At the HSE level, a vacancy on the P sublattice (V_P) in luzonite-type In0.25Ga0.75P (space group P-43m) (remark: further charges may be stable) shows a (+/3+) charge transition level above the VBM of 0.13 eV, a (+/3+) charge transition level below the CBM of 1.92 eV, a (0/+) charge transition level above the VBM of 1.14 eV, a donor ionization energy (0/+) of 0.90 eV, an acceptor ionization energy (-/0) of 1.25 eV and a (-/0) charge transition level below the CBM of 0.79 eV.